{"formula": "In4CuBa", "sg": "#63", "xc": "r²SCAN", "density of states at the Fermi level [per eV per atom]": 0.33}
{"formula": "Nb2VN3", "sg": "#8", "case": "in the unit cell of TaNb2N3", "xc": "HSE06", "calculated band gap [eV]": 0.00}
{"formula": "Fe2BiGdO6", "sg": "#6", "xc": "r²SCAN", "mean atomic volume [Å³ per atom]": 12.2}
{"formula": "Zn3RhZr3Ge2", "sg": "#189", "xc": "GGA-PBEsol", "softest optical mode frequency at q = 0 (negative if unstable) [cm-1]": 116.2, "phonon-limited basal-plane resistivity at 300 K [uOhm cm]": 38.25, "phonon-induced electrical resistivity in the c direction at 300 K [uOhm cm]": 33.34, "electron-phonon coupling parameter": 0.271, "electronic mean free path ℓ at 300 K [nm]": 7.359}
{"formula": "NaFeAs", "sg": "P4/nmm", "xc": "r²SCAN", "occupation n_3d per Fe atom": 6.7, "VBM-referenced center of mass of the occupied Fe 3d partial DOS [eV]": -2.97, "occupation n_4s per As atom": 1.7, "VBM-referenced center of mass of the occupied As 4s partial DOS [eV]": -11.33, "occupation n_4p per As atom": 4.4, "VBM-referenced center of mass of the occupied As 4p partial DOS [eV]": -3.21}
{"formula": "BiAuAg", "sg": "#216", "xc": "r²SCAN", "unscreened free-carrier plasma energy ħω_p [eV]": 5.84, "lowest-energy plasmon [eV]": 1.65, "width Δ(ħω) of the transparency band above the plasmon [eV]": 0.00, "solar energy absorption of an opaque layer [%]": 40, "daylight transmittance of a 10 nm film [%]": 20, "interband ε2 averaged over 800–2500 nm": 19}
{"formula": "In2Pd8Se", "sg": "#123", "xc": "r²SCAN", "lightness in the CIE L*a*b* color space": 84, "CIELAB a*": 0.00, "CIELAB b* (+ yellow, − blue)": 5, "chroma C*": 5}
{"formula": "Sc5Si3 contact on 4H-SiC(000-1)", "xc": "r²SCAN with HSE06 band edges", "remark": "this method failed its lab check", "n-type Schottky barrier [eV]": 1.17, "p-type Schottky barrier [eV]": 1.96}
{"formula": "CaSnP2O8", "sg": "#12", "xc": "r²SCAN", "electron DOS mass mde [m_e]": 0.70, "effective conduction band density of states (300 K) [cm⁻³]": 1.5e+19, "CB1–CB2 separation [eV]": 2.72, "hole effective mass [m_e]": 2.4, "effective hole mass for density of states calculations [m_e]": 4.4, "300 K effective density of valence-band states NV [cm⁻³]": 2.3e+20}
{"formula": "Na3Pu3SnSe8", "sg": "R-3m", "case": "119Sn Mössbauer spectrum", "xc": "r²SCAN+rVV10", "isomeric shift of Sn referred to CaSnO3 or SnO2 [mm/s]": 1.84, "quadrupole splitting (QS) at the Sn site [mm/s]": 0.17, "Sn-site Vzz [×10²¹ V/m²]": -2.08, "asymmetry parameter of the electric field gradient at Sn": 0.00}
{"formula": "SnAg2SrSeS3", "sg": "#1", "xc": "r²SCAN+rVV10", "average on-site force constant of Ag [N/m]": 58, "average on-site force constant of Sr [N/m]": 41, "average on-site force constant of Sn [N/m]": 229, "average on-site force constant of Se [N/m]": 109, "average on-site force constant of S [N/m]": 109}
{"formula": "InAl2N3", "sg": "I-4m2", "case": "-1.5% uniaxial strain along [110]", "xc": "r²SCAN", "softest optical mode frequency at q = 0 (negative if unstable) [cm-1]": 160.8, "average κL at 300 K [W/m-K]": 99.75, "κph(300 K) perpendicular to the c axis [W/m-K]": 122.3, "Tr(κL)/3 at 300 K with zero isotopic mass variance [W/m-K]": 100.4}
{"formula": "CeK2CsBr8", "sg": "#10", "xc": "r²SCAN+rVV10", "nearest-neighbour bond length d(Ce–Br) [Å]": 2.78, "shortest Br–Br distance [Å]": 2.92, "nearest-neighbour bond length d(K–Br) [Å]": 3.25, "nearest-neighbour bond length d(Cs–Br) [Å]": 3.68}
{"formula": "BN", "sg": "#216", "case": "substitutional Be on the B site paired with substitutional Mg on the B site", "xc": "HSE06", "total spin moment for q = 0 [μ_B]": 2, "total spin moment for q = -1 [μ_B]": 1, "total spin moment for q = -2 [μ_B]": 0}
{"formula": "MgCuO2", "sg": "#67", "xc": "r²SCAN", "formation energy from the elements [eV atom⁻¹]": -1.85}
{"formula": "Cs4Au2BiSb", "sg": "Amm2", "case": "at 300 K", "xc": "r²SCAN+rVV10", "median phonon mean free path for heat conduction [nm]": 7.2, "median vg of heat-carrying phonons [km/s]": 1.0, "median relaxation time τ of the heat carriers [ps]": 6.6}
{"formula": "HoNdH2Cl4", "sg": "#187", "xc": "HSE06", "remark": "4f levels left out", "calculated minimum vertical gap between the valence and conduction bands [eV]": 5.10}
{"formula": "hexagonal MoP(10-11)/orthorhombic Ag2GeO3(011) interface", "xc": "r²SCAN+rVV10", "smallest cross-interface atomic separation [Å]": 2.09, "interface dipole potential [eV]": -0.59}
{"formula": "BiAsTe", "sg": "Pnma", "xc": "GGA-PBEsol", "formation energy from the elements [eV atom⁻¹]": -0.03}
{"formula": "Ca2AsI", "sg": "P3m1", "xc": "LDA", "calculated minimum direct band gap [eV]": 2.118}
{"formula": "MoLaO4Cl", "sg": "#14", "xc": "r²SCAN", "nearest-neighbour bond length d(Mo–O) [Å]": 1.75, "nearest-neighbour bond length d(La–O) [Å]": 2.48, "nearest-neighbour bond length d(La–Cl) [Å]": 3.01}
{"formula": "K2Mn2C12O12·2H2O", "sg": "#14", "xc": "r²SCAN+rVV10", "C44 [GPa]": 8.8, "C55 [GPa]": 22.8, "C66 [GPa]": 15.8, "C15 [GPa]": -4.4, "C25 [GPa]": 2.9, "C35 [GPa]": 3.2}
{"formula": "RuAg3Br2F6", "sg": "#12", "xc": "r²SCAN", "formation energy from the elements [eV atom⁻¹]": -1.39}
{"formula": "KCu2GeSe4", "sg": "I-42m", "xc": "r²SCAN+rVV10", "compression modulus [GPa]": 48}